According to HSE06, monoclinic Rh5IrIn6 (space group P2/m) has a theoretical band-gap energy of 0.00 eV.
At the HSE06 level, monoclinic AgGaTeS (space group Cc) shows a theoretical band-gap energy of 1.58 eV.
At the r2SCAN+SOC level, monoclinic Cd4S2SeTe (space group C2/m) shows a theoretical band-gap energy of 0.00 eV.
According to WC, tetragonal Zr6CB5 (space group P4/mmm) (at the lattice parameters of Zr6CN5) has a theoretical band-gap energy of 0.00 eV.
At the HSE06 level, NbMoBr6Cl4 (space group P1) shows a theoretical band-gap energy of 1.30 eV.
At the r2SCAN level, AgSbSe2 (space group R-3m) shows a theoretical band-gap energy of 0.00 eV. As measured, AgSbSe2 (Fm-3m) has a band gap of 0.58 eV (298 K).
At the HSE06 level, trigonal Y3BiS2 (space group P-3m1) shows a theoretical band-gap energy of 0.00 eV.
According to r2SCAN+rVV10, orthorhombic CdInBr3 (space group Pnma) (at the lattice parameters of MgInBr3) has a theoretical band-gap energy of 2.03 eV.
According to HSE06, Sn5CdSe6 (space group C2/m) (on the lattice of Sn5GeSe6) has a theoretical band-gap energy of 0.31 eV.
According to HSE06, orthorhombic MgHg2Zn3Se6 (space group Pmm2) (at a pressure of 2 GPa) has a theoretical band-gap energy of 1.43 eV.
At the HSE06 level, cubic SrCd3Ti4O12 (space group Im-3) shows a theoretical band-gap energy of 3.60 eV.
According to r2SCAN, hexagonal Nb4InSnC2 (space group P-6m2) has a theoretical band-gap energy of 0.00 eV.
At the r2SCAN level, monoclinic Cu3(OH)2F4 (space group P21/c) shows a theoretical band-gap energy of 1.42 eV.
At the HSE06 level, an orthorhombic Sr3Bi2O(110) slab (space group Cmcm) (film thickness 3.8 Å) shows a theoretical band-gap energy of 0.00 eV.
According to HSE06, BaCuInSn (space group R3m) (on the lattice of BaPdInSn) has a theoretical band-gap energy of 0.00 eV.
According to DD-PBE0, 3C-gallium phosphide has a theoretical band-gap energy of 2.15 eV. In the lab, it shows a band gap of 2.24 eV (300 K).